At the r²SCAN+rVV10 level, GaIY (No. 164) shows a threshold photon energy ħω_ib for interband absorption of 0.61 eV, a solar absorptance αs (opaque) of 62 %, a luminous transmittance of a 10 nm thick film of 37 %, a spectral width of the indefinite-permittivity range of 0.00 eV and an absorptive part ε2 of the interband dielectric function averaged from 800 to 2500 nm of 5.4.